Computed values

formula; symmetry; theory; result
Ce4Pd12Sn25; Im-3; DFT (r2SCAN); "energy above the ground-state hull 10 meV per atom; cohesive energy per atom 4.07 eV per atom; total DOS at the Fermi energy 0.34 per eV per atom; Sommerfeld constant without mass enhancement 33.2 mJ/(mol K²); calculated density 8.42 g cm⁻³"
Sr6Co(CN2)2N3; P21212; DFT (r2SCAN); "constant-volume heat capacity (Cv, 50 K) 82 J/(mol K); constant-volume heat capacity (Cv, 100 K) 187 J/(mol K); constant-volume heat capacity (Cv, 200 K) 277 J/(mol K); constant-volume heat capacity (Cv, 298 K) 317 J/(mol K); constant-volume heat capacity (Cv, 600 K) 362 J/(mol K); constant-volume heat capacity (Cv, 1000 K) 381 J/(mol K)"